Y3NiIr2In3 in P-62m, #189, dilute limit of Si doping by r²SCAN (remark: it replaces In) → enthalpy of dissolution per solute atom at saturation 0.63 eV, change in volume on solute incorporation -8.4 Å³ per solute atom
InGa2Sb3 in I-4m2, #119, under 2 GPa by SCAN+rVV10 → atomic volume 29.3 Å^3/atom
ScHfIr6 in P4/mmm by r²SCAN → shear modulus G 147 GPa, E-modulus 375 GPa, Poisson coefficient 0.28, theoretical density 18.8 g/cm^3, bulk modulus under hydrostatic loading 282 GPa, elastic anisotropy (universal index) 0.81
Mg2ScNbO6 in R3, #146, CB electrons by r2SCAN + SOC → Seebeck coefficient α for a doping density of 1e+18/cm³ at 600 K -850 μV K⁻¹, Seebeck coefficient α for a doping density of 1e+19/cm³ at 600 K -652 μV K⁻¹, Seebeck coefficient α for a doping density of 1e+20/cm³ at 600 K -453 μV K⁻¹, Seebeck coefficient α for a doping density of 1e+21/cm³ at 600 K -258 μV K⁻¹
GaSbS3 in Pnma, #62 by r2SCAN + SOC → intrinsic S at T = 900 K (DOS scattering model) -887 μV K⁻¹
VMoAs4 in Cm by r²SCAN → magnetic moment 0.12 μB per atom
Pd4Au5, thin film exposing the (100) face, roughly 8 Å in thickness, corresponding to a {110} face of the cubic parent by HSE12s+SOC → near-Fermi-level density of states (DOS, window half-width ≈ 0.2 eV) 0.381 states/eV per atom
CeCu6O8Br in Fm-3m, #225 by r²SCAN → atomic volume 12.5 Å^3/atom
Sr2Pt4AuSn3 in P-4m2, #115 by r²SCAN → theoretical density 11 g/cm^3
Na(110) [Im-3m]/SiC(110) [F-43m] interface by r2SCAN+rVV10 → smallest cross-interface atomic separation 2.43 Å, interfacial dipole -1.86 eV
MgPd4Ga2Al in R-3m, #166 by r²SCAN → magnesium electric field gradient (Vzz) -0.05 ×10²¹ V/m², EFG asymmetry (Mg) 0.00, abs(CQ) for Mg 0.235 MHz, highest Mg NQR frequency 0.071 MHz, gallium electric field gradient (Vzz) 1.22 ×10²¹ V/m², EFG asymmetry (Ga) 0.00
corundum-type V2O3 in R-3c, #167 by RPBE → longitudinal elastic wave velocity 8.01 km s⁻¹, speed of sound (shear) 4.34 km s⁻¹, θ_Debye 662 K [observed: longitudinal speed of sound 7.517 km/s (α-Al2O3 type (trigonal), single crystal, 273 K, Hill average, ultrasonic pulse), transverse speed of sound 4.058 km/s (α-Al2O3 type (trigonal), single crystal, 273 K, Hill average, ultrasonic pulse), Debye temperature 625.2 K (α-Al2O3 type (trigonal), single crystal, 298 K, from elastic constants, from Hill average moduli, ultrasonic pulse)]